Simulation summary

Within HSE12s, intermetallic CoRhAg<sub>14</sub> (Cmmm, #65) (remark: another spin order may be lower) is found to have a total magnetization of 2.14 μB per formula unit.